crystal; space group; system; method; remark; result
low quartz (silicon dioxide); -; complex formed by hafnium on the silicon site and an interstitial lithium atom (Hf_Si–Li_i); PBE0; the host may rearrange around Hf_Si–Li_i(-1); (+1/-1) charge transition level above the VBM 6.61 eV
CsNiPuS3; Cmcm, #63; -; r2SCAN+rVV10; -; saturation magnetic polarisation J_s 0.23 T
Ag4Hg3Se9Sn2; P1, #1; -; r2SCAN + spin-orbit coupling; The undoped crystal's own electrons and holes change the coefficient by 10 μV/K or more up to 10¹⁸ per cm³ at 600 K and up to 10¹⁹ at 900 K, and the second set's often at heavier doping and lower temperature too. Those values, of which some even have their sign reversed, hang on the gap, and on giving electrons and holes the same relaxation time. r2SCAN usually makes a gap too narrow. HSE06 gives these bands a gap of 0.95 eV; "intrinsic carrier concentration at 300 K 3.3e+14 per cm³; intrinsic carrier concentration at 600 K 1.9e+17 per cm³; intrinsic carrier concentration at 900 K 2.2e+18 per cm³"
interface between a-Nb0.7Si0.3O2.35 and GaN; -; -; r2SCAN with hybrid band edges; a learned potential made the glass; VBO (semiconductor relative to the insulator) 1.481 eV
Co3Fe4Pd; I4/mmm, #139; (100) face, 7.7 Å thin film; HISS; -; "mean density of states in a window of roughly ±0.2 eV centred on E_F 0.166 states/eV per atom; spin polarization near E_F 19.58 %; highest spin moment of any atom 3.431 μ_B"
silver orthotellurate; R-3, #148; electron transport; HSE06 + spin-orbit coupling; -; "Seebeck coefficient α for a doping density of 1e+18/cm³ at 300 K -400 μV/K; Seebeck coefficient α for a doping density of 1e+19/cm³ at 300 K -210 μV/K; Seebeck coefficient α for a doping density of 1e+20/cm³ at 300 K -67 μV/K"
Ba4PoTe3; Pm-3m; -; PBEsol; -; bulk modulus K 31 GPa
Cu3SiTe4; I-42m, #121; -; r2SCAN+rVV10; -; "G 22 GPa; modulus of elasticity in tension 58 GPa"